First-principles data

We ran r2SCAN on trigonal C2Ga2Mo3Nb [P3m1] and found that its electrons per atom (filled shells, Ga 4p) is 2.1, its band centre from the Fermi level (filled shells, Ga 4p) is -3.51 eV, its electrons per atom (filled shells, C 2p) is 3.1 and its band centre from the Fermi level (filled shells, C 2p) is -5.56 eV.
When filled skutterudite CeFe4P12 is calculated with r2SCAN, the electrons per atom (filled shells, P 3p) is 3.4 and the band centre from the valence band top (filled shells, P 3p) is -4.13 eV.
When cubic CeInPt4 [F-43m] is calculated with r2SCAN, the electrons per atom (filled shells, Ce 5d) is 2.4, the band centre from the Fermi level (filled shells, Ce 5d) is -3.63 eV, the electrons per atom (filled shells, Ce 4f) is 1.1, the band centre from the Fermi level (filled shells, Ce 4f) is -0.86 eV, the electrons per atom (filled shells, Pt 5d) is 8.9 and the band centre from the Fermi level (filled shells, Pt 5d) is -3.58 eV.
When monoclinic Cu3Ge2Sr [C2/m] is calculated with r2SCAN, the electrons per atom (filled shells, Cu 3d) is 9.7, the band centre from the Fermi level (filled shells, Cu 3d) is -3.26 eV, the electrons per atom (filled shells, Ge 4s) is 1.6, the band centre from the Fermi level (filled shells, Ge 4s) is -8.73 eV, the electrons per atom (filled shells, Ge 4p) is 3.6 and the band centre from the Fermi level (filled shells, Ge 4p) is -2.92 eV.
We ran r2SCAN+rVV10 on trigonal Bi2CsKSn2 [P3m1] and found that its electrons per atom (filled shells, Cs 5p) is 5.9, its band centre from the valence band top (filled shells, Cs 5p) is -10.17 eV, its electrons per atom (filled shells, K 3p) is 6.0, its band centre from the valence band top (filled shells, K 3p) is -15.28 eV, its electrons per atom (filled shells, Sn 5s) is 1.7 and its band centre from the valence band top (filled shells, Sn 5s) is -6.87 eV.
When monoclinic La2N3Nb [C2/c] is calculated with r2SCAN, the electrons per atom (filled shells, N 2p) is 4.0 and the band centre from the Fermi level (filled shells, N 2p) is -3.81 eV.
When hexagonal AgCd3F20Hf3 [P6_3/m] is calculated with r2SCAN, the electrons per atom (filled shells, F 2p) is 5.6 and the band centre from the valence band top (filled shells, F 2p) is -2.75 eV.
When Ca2Pd4Sb3As [P-4m2] is calculated with r2SCAN, the electrons per atom (filled shells, Pd 4d) is 9.4, the band centre from the Fermi level (filled shells, Pd 4d) is -3.42 eV, the electrons per atom (filled shells, Sb 5s) is 1.6, the band centre from the Fermi level (filled shells, Sb 5s) is -9.82 eV, the electrons per atom (filled shells, Sb 5p) is 3.7 and the band centre from the Fermi level (filled shells, Sb 5p) is -3.39 eV.
We ran r2SCAN on tetragonal CaCuGe2Rh [I-4m2] and found that its electrons per atom (filled shells, Rh 4d) is 8.5, its band centre from the Fermi level (filled shells, Rh 4d) is -2.77 eV, its electrons per atom (filled shells, Cu 3d) is 9.7, its band centre from the Fermi level (filled shells, Cu 3d) is -3.50 eV, its electrons per atom (filled shells, Ge 4s) is 1.5 and its band centre from the Fermi level (filled shells, Ge 4s) is -9.15 eV.
We ran r2SCAN on trigonal Nb2Ta4W3 [P-3m1] and found that its electrons per atom (filled shells, Ta 5d) is 4.0, its band centre from the Fermi level (filled shells, Ta 5d) is -1.92 eV, its electrons per atom (filled shells, Nb 4d) is 4.4, its band centre from the Fermi level (filled shells, Nb 4d) is -1.87 eV, its electrons per atom (filled shells, W 5d) is 5.0 and its band centre from the Fermi level (filled shells, W 5d) is -2.06 eV.
We ran r2SCAN+rVV10 on rhombohedral Rb4Te8UY3 [R-3m] and found that its electrons per atom (filled shells, Rb 4p) is 6.0, its band centre from the valence band top (filled shells, Rb 4p) is -12.33 eV, its electrons per atom (filled shells, Y 4d) is 1.8, its electrons per atom (filled shells, U 6d) is 2.0, its electrons per atom (filled shells, U 5f) is 3.2 and its band centre from the valence band top (filled shells, U 5f) is -0.15 eV.
We ran r2SCAN on MnPd6Ga2 [C2/m] and found that its electrons per atom (filled shells, Mn 3d) is 5.4, its band centre from the Fermi level (filled shells, Mn 3d) is -3.32 eV, its electrons per atom (filled shells, Pd 4d) is 9.3, its band centre from the Fermi level (filled shells, Pd 4d) is -3.06 eV, its electrons per atom (filled shells, Ga 4s) is 1.2 and its band centre from the Fermi level (filled shells, Ga 4s) is -7.12 eV.
We ran r2SCAN on monoclinic AuNiSn4 [P2_1/c] and found that its electrons per atom (filled shells, Sn 5p) is 2.5 and its band centre from the Fermi level (filled shells, Sn 5p) is -3.00 eV.
When La3RhPd2Sn3 [P-62m] is calculated with r2SCAN, the electrons per atom (filled shells, La 5d) is 2.1, the band centre from the Fermi level (filled shells, La 5d) is -2.29 eV, the electrons per atom (filled shells, La 4f) is 0.2, the band centre from the Fermi level (filled shells, La 4f) is -1.73 eV, the electrons per atom (filled shells, Rh 4d) is 8.4 and the band centre from the Fermi level (filled shells, Rh 4d) is -2.28 eV.
We ran r2SCAN on hexagonal AgAu2In3Y3 [P-62m] and found that its electrons per atom (filled shells, In 5s) is 1.2, its band centre from the Fermi level (filled shells, In 5s) is -6.03 eV, its electrons per atom (filled shells, In 5p) is 2.5 and its band centre from the Fermi level (filled shells, In 5p) is -2.68 eV.
When tetragonal ordered Na2Se0.5S0.5 [P4/mmm] is calculated with r2SCAN, the electrons per atom (filled shells, Se 4p) is 5.4, the band centre from the valence band top (filled shells, Se 4p) is -0.59 eV, the electrons per atom (filled shells, S 3p) is 5.4 and the band centre from the valence band top (filled shells, S 3p) is -0.71 eV.
When monoclinic RbSe5Tl [Cm] is calculated with r2SCAN+rVV10, the electrons per atom (filled shells, Rb 4p) is 6.0, the band centre from the valence band top (filled shells, Rb 4p) is -10.87 eV, the electrons per atom (filled shells, Tl 6s) is 1.9, the band centre from the valence band top (filled shells, Tl 6s) is -4.91 eV, the electrons per atom (filled shells, Tl 6p) is 1.0 and the electrons per atom (filled shells, Se 4p) is 4.2.
We ran r2SCAN on Nb2V3Ge [P63/mmc] and found that its electrons per atom (filled shells, Ge 4p) is 3.1 and its band centre from the Fermi level (filled shells, Ge 4p) is -3.62 eV.
We ran r2SCAN+rVV10 on tetragonal AsSb2Sn3 [I4/mmm] and found that its electrons per atom (filled shells, Sn 5s) is 1.6, its band centre from the Fermi level (filled shells, Sn 5s) is -6.86 eV, its electrons per atom (filled shells, Sn 5p) is 2.3, its electrons per atom (filled shells, Sb 5s) is 1.6, its band centre from the Fermi level (filled shells, Sb 5s) is -9.21 eV and its electrons per atom (filled shells, Sb 5p) is 3.3.
When tetragonal Fe6PtRh [P4/mmm] is calculated with r2SCAN, the electrons per atom (filled shells, Fe 3d) is 6.7, the band centre from the Fermi level (filled shells, Fe 3d) is -2.98 eV, the electrons per atom (filled shells, Rh 4d) is 8.4, the band centre from the Fermi level (filled shells, Rh 4d) is -3.46 eV, the electrons per atom (filled shells, Pt 5d) is 9.0 and the band centre from the Fermi level (filled shells, Pt 5d) is -4.60 eV.
We ran r2SCAN on monoclinic Ba4Ge5Si2 [P2/m] and found that its electrons per atom (filled shells, Ba 5p) is 6.0, its band centre from the Fermi level (filled shells, Ba 5p) is -13.87 eV, its electrons per atom (filled shells, Ge 4s) is 1.6, its band centre from the Fermi level (filled shells, Ge 4s) is -8.20 eV, its electrons per atom (filled shells, Ge 4p) is 3.2 and its band centre from the Fermi level (filled shells, Ge 4p) is -2.46 eV.
We ran r2SCAN on hexagonal Hf5Sc [P-62m] and found that its electrons per atom (filled shells, Sc 3d) is 1.8, its band centre from the Fermi level (filled shells, Sc 3d) is -1.38 eV, its electrons per atom (filled shells, Hf 5d) is 3.1 and its band centre from the Fermi level (filled shells, Hf 5d) is -1.54 eV.
We ran r2SCAN on orthorhombic Fe2PdSc6 [Immm] and found that its electrons per atom (filled shells, Sc 3d) is 1.9, its band centre from the Fermi level (filled shells, Sc 3d) is -1.38 eV, its electrons per atom (filled shells, Fe 3d) is 6.9, its band centre from the Fermi level (filled shells, Fe 3d) is -2.20 eV, its electrons per atom (filled shells, Pd 4d) is 9.3 and its band centre from the Fermi level (filled shells, Pd 4d) is -3.57 eV.
When monoclinic C8H4N4S2 [P2_1/c] is calculated with r2SCAN+rVV10, the electrons per atom (filled shells, S 3p) is 3.8 and the band centre from the valence band top (filled shells, S 3p) is -3.93 eV.
We ran r2SCAN on Mn2FeZn [P4mm] and found that its electrons per atom (filled shells, Mn 3d) is 5.7, its band centre from the Fermi level (filled shells, Mn 3d) is -2.96 eV, its electrons per atom (filled shells, Fe 3d) is 6.8, its band centre from the Fermi level (filled shells, Fe 3d) is -2.73 eV, its electrons per atom (filled shells, Zn 3d) is 9.9 and its band centre from the Fermi level (filled shells, Zn 3d) is -7.57 eV.
We ran r2SCAN+rVV10 on monoclinic Ce2Cs3S6Zr [C2/m] and found that its electrons per atom (filled shells, S 3p) is 4.8 and its band centre from the Fermi level (filled shells, S 3p) is -3.97 eV.
When triclinic C14H14Cl2CuN2O2 [P-1] is calculated with r2SCAN+rVV10, the electrons per atom (filled shells, N 2p) is 3.3, the band centre from the valence band top (filled shells, N 2p) is -5.37 eV, the electrons per atom (filled shells, H 1s) is 0.6, the band centre from the valence band top (filled shells, H 1s) is -6.01 eV, the electrons per atom (filled shells, Cu 3d) is 9.3 and the band centre from the valence band top (filled shells, Cu 3d) is -2.06 eV.
When tetragonal In6Pt4Y [I-42m] is calculated with r2SCAN, the electrons per atom (filled shells, In 5p) is 2.0 and the band centre from the Fermi level (filled shells, In 5p) is -3.28 eV.
We ran r2SCAN+rVV10 on monoclinic BaCl3In [P2_1/m] and found that its electrons per atom (filled shells, Ba 5p) is 6.0, its band centre from the valence band top (filled shells, Ba 5p) is -11.62 eV, its electrons per atom (filled shells, In 5s) is 1.9, its band centre from the valence band top (filled shells, In 5s) is -1.90 eV, its electrons per atom (filled shells, In 5p) is 0.8 and its electrons per atom (filled shells, Cl 3p) is 5.7.
When orthorhombic SnZr3 [Pmmn] is calculated with r2SCAN, the electrons per atom (filled shells, Zr 4d) is 3.1, the band centre from the Fermi level (filled shells, Zr 4d) is -1.56 eV, the electrons per atom (filled shells, Sn 5s) is 1.3, the band centre from the Fermi level (filled shells, Sn 5s) is -8.14 eV, the electrons per atom (filled shells, Sn 5p) is 3.0 and the band centre from the Fermi level (filled shells, Sn 5p) is -3.02 eV.
We ran r2SCAN+rVV10 on triclinic C24H16Cl2Cu2N2O2 [P-1] and found that its electrons per atom (filled shells, C 2p) is 2.6, its band centre from the valence band top (filled shells, C 2p) is -6.09 eV, its electrons per atom (filled shells, O 2p) is 3.8, its band centre from the valence band top (filled shells, O 2p) is -7.11 eV, its electrons per atom (filled shells, Cl 3p) is 5.6 and its band centre from the valence band top (filled shells, Cl 3p) is -3.95 eV.
When orthorhombic Ge5La2Ni3 [Ibam] is calculated with r2SCAN, the electrons per atom (filled shells, La 5d) is 2.3, the band centre from the Fermi level (filled shells, La 5d) is -3.08 eV, the electrons per atom (filled shells, La 4f) is 0.2, the band centre from the Fermi level (filled shells, La 4f) is -2.00 eV, the electrons per atom (filled shells, Ni 3d) is 8.9 and the band centre from the Fermi level (filled shells, Ni 3d) is -2.19 eV.